First-principles data

[Meep, on r2SCAN+rVV10] 4Hb-tantalum disulfide (P6_3/mmc, hexagonal): wire-grid polarisation extinction ratio for 365 nm light = 14.4 dB, wire-grid polarizer transmittance at 365 nm = 74 %
[Meep, on r2SCAN] Al1 Cr8 Ta3 (P3m1, trigonal): wire-grid polarisation extinction ratio for 365 nm light = 38.1 dB, wire-grid polarizer transmittance at 365 nm = 67 %
[Meep, on r2SCAN] Hf5 N8 Sc3 (R-3m, rhombohedral): wire-grid polarisation extinction ratio for 365 nm light = 4.4 dB, wire-grid polarizer transmittance at 365 nm = 75 %
[Meep, on r2SCAN] Ag1 Sc1 Sn1 (Ima2, orthorhombic): wire-grid polarisation extinction ratio for 365 nm light = 28.8 dB, wire-grid polarizer transmittance at 365 nm = 66 %
[Meep, on r2SCAN] NaCaBi2 (P4/mmm): wire-grid polarisation extinction ratio for 365 nm light = 16.1 dB, wire-grid polarizer transmittance at 365 nm = 65 %
[Meep, on r2SCAN] B2 Fe1 Nb2 (P4/mbm, tetragonal): wire-grid polarisation extinction ratio for 365 nm light = 35.1 dB, wire-grid polarizer transmittance at 365 nm = 64 %
[Meep, on r2SCAN] ordered Hf0.2Zr0.8C (I4/m, tetragonal): wire-grid polarisation extinction ratio for 365 nm light = 23.6 dB, wire-grid polarizer transmittance at 365 nm = 66 %